Simulation summary

When hexagonal diamond Si (P63/mmc) (+3% biaxial strain in the (0001) plane, other dimensions held) is calculated with r2SCAN, the energy difference ΔE with respect to the unstrained lattice is 26.78 meV per atom and the average in-plane normal stress (+ tensile, − compressive) is 6.670 GPa.